DFT results

According to PBEsol+DMFT, Ca$_{2}$RhO$_{4}$ in I4/mmm, No. 139 has a linear specific heat coefficient γ of 15.127 mJ/(mol K²).

At the PBEsol+DMFT level, ZrNiAs in Cmcm, No. 63 (biaxially strained by -0.8% in the (001) plane) shows a linear specific heat coefficient γ of 5.901 mJ/(mol K²).

According to a learned potential, harmonic, at constant volume, on a structure that the potential relaxed and DFT didn't, Sr2Bi2O2Se3 in C2/m has a harmonic heat capacity at 298 K by a learned potential of 207.0 J/(mol K).

According to r²SCAN, Bi2InS4 in Pbam has an energy above the hull (EAH) of 122 meV per atom, an E$_{coh}$ of 3.09 eV atom⁻¹, a total density of states (TDOS) at E$_{F}$ of 0.42 per eV per atom, a band value of the electronic specific heat coefficient of 6.93 mJ/(mol K²), a mass density of 6.34 g/cm³ and an E$_{form}$ (SOC) of -0.365 eV atom⁻¹.

According to PBEsol+DMFT, Pt5Ni4Au in P4/mmm has a linear specific heat coefficient γ of 64.70 mJ/(mol K²).

According to r²SCAN, W$_{4}$Mo in I4/m, No. 87 has an energy above the hull (EAH) of 3 meV per atom, an E$_{coh}$ of 7.50 eV atom⁻¹, a total density of states (TDOS) at E$_{F}$ of 0.41 per eV per atom, a band value of the electronic specific heat coefficient of 4.80 mJ/(mol K²), a mass density of 17.41 g/cm³ and an E$_{form}$ (SOC) of 0.006 eV atom⁻¹.

According to r2SCAN+rVV10, Fr3Te2Se2 in P-1 has an energy above the hull (EAH) of 62 meV per atom, a total density of states (TDOS) at E$_{F}$ of 0.60 per eV per atom, a band value of the electronic specific heat coefficient of 9.87 mJ/(mol K²), a mass density of 5.73 g/cm³ and an E$_{form}$ (SOC) of -0.900 eV atom⁻¹.

At the r²SCAN level, co-substituted AuIn$_{2}$ (Ni on 1/7 Au sites, Bi on 6/14 In sites) (remark: it fails the test of stability) shows a relative volume of formation of -1.47 %, a formation enthalpy of -0.1354 eV/atom and an energy with respect to the most stable combination of other phases of 0.0504 eV/atom.